Simulation summary

DFT-r2SCAN run on tetragonal LiHgPO4 (No. 113) (remark: signs depend on the cell's orientation) finished: r41^ion = 1.63 pm/V, r63^ion = 0.27 pm/V
r²SCAN+rVV10 with HSE06 band edges run on GaSe(0001) [P-6m2] covered by WSe2(0001) [P6_3/mmc] finished: valence band lineup (film measured from the substrate) = 0.39 eV, conduction band lineup (film measured from the substrate) = 0.03 eV
DFT-HSE06 run on LiBiF4 (I41/a) finished: calculated bandgap energy = 6.3 eV
DFT-r2SCAN run on cubic Ag3(SeO4)F (No. 215) finished: electric field gradient Vzz at Ag = -0.46 ×10²¹ V/m², EFG asymmetry parameter η at the Ag site = 0.00, electric field gradient Vzz at Se = 0.00 ×10²¹ V/m², electric field gradient Vzz at O = 16.8 ×10²¹ V/m², EFG asymmetry parameter η at the O site = 0.00, absolute value of the nuclear quadrupole coupling constant of oxygen = 10.4 MHz
DFT-r2SCAN run on tetragonal LiZn2GaSe4 (No. 121) finished: G-modulus = 24.9 GPa, elastic modulus (E) = 64.6 GPa, lateral contraction ratio ν = 0.29, D_calc = 4.74 g/cm^3, bulk modulus (K) = 52.3 GPa, universal elastic anisotropy (AU) = 0.80
DFT-r2SCAN run on cubic YAgZn2 (No. 225) finished: occupation n_4d per Y atom = 3.1, DOS-weighted average of E − EF over occupied Y 4d states = -2.05 eV, occupation n_4d per Ag atom = 9.8, DOS-weighted average of E − EF over occupied Ag 4d states = -4.94 eV, occupation n_3d per Zn atom = 9.9, DOS-weighted average of E − EF over occupied Zn 3d states = -7.48 eV
r²SCAN with HSE06 band edges run on monoclinic LiN3 (No. 12), C_N, 2d position, fractional coordinates 0, 0.5, 0.5 (remark: further charges may be stable) finished: acceptor ionization energy (0/-) = 2.34 eV, (0/-) CTL below the CBM = 2.68 eV
r²SCAN+U run on trigonal RbCeMgBr6 (No. 163) finished: ΔHf = -2.0 eV per atom
DFT-r2SCAN run on monoclinic AgGa(SeO4)2 (No. 12), absolute temperature 300 K finished: median vg (heat carriers, highest-κ direction) = 1.9 km s⁻¹, median phonon lifetime (heat-carrying modes, κ_max direction) = 0.79 ps
r²SCAN+U run on cubic Sr2FeTiO6 (No. 225) finished: electric field gradient Vzz at Sr = 0.00 ×10²¹ V/m², electric field gradient Vzz at O = 7.55 ×10²¹ V/m², EFG asymmetry parameter η at the O site = 0.01, absolute value of the nuclear quadrupole coupling constant of oxygen = 4.67 MHz, position of the highest-frequency peak in the oxygen NQR spectrum = 1.40 MHz
DFT-r2SCAN run on monoclinic La3Pt8Ge3 (No. 12) finished: Drude plasma frequency = 3.13 eV, square root of the mean-square Fermi velocity = 4.24 ×10⁵ m/s, resistivity–mean free path product (ρλ) = 23.0 ×10⁻¹⁶ Ω m², minimum unscreened plasma frequency = 2.56 eV, max. plasma freq. = 3.75 eV, product of resistivity and electron mean free path along the most favourable axis = 16.9 ×10⁻¹⁶ Ω m²
r²SCAN+rVV10 run on a-AlZrHfON (23.6 at.% Al, 10.9 at.% Zr, 7.6 at.% Hf, 29 at.% O and 29 at.% N) (remark: a learned potential made the glass; this method failed its lab check; its conductivities tend to be low) finished: 100 K thermal conductivity by the Allen-Feldman (AF) method = 0.384 W/(m K), 150 K thermal conductivity by the Allen-Feldman (AF) method = 0.577 W/(m K), 200 K thermal conductivity by the Allen-Feldman (AF) method = 0.729 W/(m K), 250 K thermal conductivity by the Allen-Feldman (AF) method = 0.843 W/(m K), 400 K thermal conductivity by the Allen-Feldman (AF) method = 1.04 W/(m K), 500 K thermal conductivity by the Allen-Feldman (AF) method = 1.10 W/(m K)
r²SCAN+rVV10 run on Ni2NbAl (Fm-3m) finished: ΔHf = -0.4 eV per atom
r²SCAN+rVV10 run on orthorhombic Cs5Am2S4ICl8 (No. 71) finished: energy separation to the next valence band of the same spin = 0.00 eV
DFT-r2SCAN run on ZrNiPtZn (F-43m) finished: position of the reflectivity dip = 580 nm, reflectivity at the dip = 38 %
HSE06 with spin–orbit coupling run on tetragonal LaYS2F2 (No. 99), positive charge carriers (holes) finished: S at carrier concentration 1e+18 cm⁻³ and T = 900 K = 728 μV K⁻¹, S at carrier concentration 1e+19 cm⁻³ and T = 900 K = 530 μV K⁻¹, S at carrier concentration 1e+20 cm⁻³ and T = 900 K = 338 μV K⁻¹, S at carrier concentration 1e+21 cm⁻³ and T = 900 K = 171 μV K⁻¹